Simulation summary

Calculations on CaTe3O8 (C2/c) with r²SCAN yield an effective mass of conduction electrons along a direction inclined 10° to the reciprocal lattice vector a* of 0.33 mₑ, an electron effective mass at 10° from the c axis of 0.79 mₑ and an electron mass parallel to the b-axis of 0.98 mₑ.
Calculations on LaIn2O4I (P4/mmm, no. 123) with mBEEF yield a hole effective mass (harmonic mean over directions) of 0.846 mₑ.
With r2SCAN+U, we obtain for Ca2CrVO7 (Cm, no. 8) a C46 of 16.3 GPa.
With r2SCAN+rVV10, we obtain for selenium disulphide (P1, no. 1) a C45 of 0.7 GPa, a C46 of -0.1 GPa and a C56 of -0.4 GPa.
With r2SCAN+rVV10, we obtain for I-42d ZnGeP2(110) on P-4m2 Ga2AsP(112) [zincblende (110)], fit 3 (remark: not checked against measurements) a valence band offset (film relative to the substrate) of -0.15 eV and a conduction band offset (film relative to the substrate) of -0.14 eV.
Calculations on Ag2HgSnTe4 (I-4, no. 82) with r2SCAN+rVV10 yield a D_calc of 6.51 g/cm³, an energy relative to competing phases of 16 meV per atom and a cohesive energy of 2.71 eV per atom.
With r²SCAN, we obtain for SnGeSeTe (R3m) (at 1.5 GPa) a calculated Eg (direct) of 0.438 eV.
With PET-OMat-S+D3(BJ) (machine-learned potential), we obtain for K2Li2SnTe4 (C222, no. 21) a lowest zone-centre optic mode frequency (negative when imaginary) of 34.90 cm^-1.
Calculations on conduction-band electrons in dimagnesium silicate (P-3m1, no. 164) with r2SCAN + SOC yield a Seebeck coefficient (1e+18 cm⁻³ doping, 900 K) of -526 uV/K, a Seebeck coefficient (1e+19 cm⁻³ doping, 900 K) of -330 uV/K and a Seebeck coefficient (1e+20 cm⁻³ doping, 900 K) of -150 uV/K.
With r2SCAN+D3(BJ)-ATM+SOC, we obtain for Ga2SSeTe (Cm, no. 8) a calculated Eg (direct) of 1.095 eV.
Calculations on NbSi2 on InAs(110) with r2SCAN with HSE06 band edges (remark: this method failed a lab check: a barrier's change between two contacts on one III–V crystal; this method failed a lab check: a barrier's change between two nitrides or other such compounds on Si or Ge) yield a Schottky barrier height for electrons of -0.425 eV and a Schottky barrier height for holes of 0.674 eV.
With r²SCAN, we obtain for Sr2LaTaN4 (Pmn21, no. 31) (at a temperature of 300 K) a κ_lat (a axis) of 7.3 W/mK, a lattice contribution to the b-axis thermal conductivity of 5.0 W/mK and a lattice thermal conductivity along the c axis of 9.2 W/mK.
With r²SCAN, we obtain for lead-zinc melilite (Pb2ZnSi2O7) an electric field gradient Vzz at Pb of -23.8 ×10²¹ V/m², a ηQ(Pb) of 0.59, an electric field gradient Vzz at Zn of 3.26 ×10²¹ V/m², a ηQ(Zn) of 0.00, a magnitude of e²qQ/h at the Zn site of 9.62 MHz and a maximum zinc nuclear quadrupole resonance (NQR) frequency of 2.89 MHz.
Calculations on conduction-band electrons in strontium zinc tungstate (P21/c, no. 14) with r2SCAN + SOC yield a maximum power factor divided by relaxation time at 300 K of 16 ×10¹⁰ W/(m K² s), a maximum power factor divided by relaxation time at 600 K of 22 ×10¹⁰ W/(m K² s) and a maximum power factor divided by relaxation time at 900 K of 21 ×10¹⁰ W/(m K² s).
With HSE06, we obtain for MgPbZn4Te6 (P3m1, no. 156) an average volume per atom of 32.3 A^3/atom.
Calculations on CdLaYAl (F-43m, no. 216) with HSE06 yield an average volume per atom of 27.1 A^3/atom.
Calculations on La2Be2SiO7 (P21) with HSE06 yield a calculated energy gap of 6.19 eV.
Calculations on Zr2Pt2GaSb (I-42d, no. 122) with r²SCAN yield a F_vib(50 K) of 28 meV per atom, a F_vib(100 K) of 24 meV per atom, a F_vib(200 K) of 4 meV per atom, a F_vib(298 K) of -27 meV per atom, a F_vib(600 K) of -165 meV per atom and a F_vib(1000 K) of -408 meV per atom.
Calculations on Li4Ba3SrAs4 (P-3m1, no. 164) with r²SCAN yield an average volume per atom of 26.4 A^3/atom.
With r2SCAN+U, we obtain for Ac2ZnMnO6 (C2/m, no. 12) a conduction-band effective mass of 0.89 mₑ.
Calculations on HgCd5Br12 (C2/m, no. 12) with r2SCAN+rVV10 yield a Bader partial charge averaged over Hg sites of 0.77 e, a Bader partial charge averaged over Cd sites of 1.08 e and a Bader partial charge averaged over Br sites of -0.51 e.
Calculations on La4Br5Cl (C2/m, no. 12) with r2SCAN+rVV10 yield a DOS(EF) of 0.32 per eV per atom.
With MACE-MPA-0 (machine-learned potential), we obtain for silver orthotellurate (R-3, no. 148) an elastic constant C44 of 19.98 GPa, a VRH Poisson's ratio of 0.376, a vL (polycrystal) of 3.102 km s⁻¹, a speed of sound (shear waves, polycrystal) of 1.382 km s⁻¹ and an elastic Debye temperature θD of 186.9 K.
Calculations on Mg2HgS3 (Fdd2, no. 43) with r²SCAN yield an rms vibrational amplitude of magnesium along a single axis at T = 298 K of 0.122 angstrom, an rms vibrational amplitude of mercury along a single axis at T = 298 K of 0.158 angstrom and an rms vibrational amplitude of sulfur along a single axis at T = 298 K of 0.117 angstrom.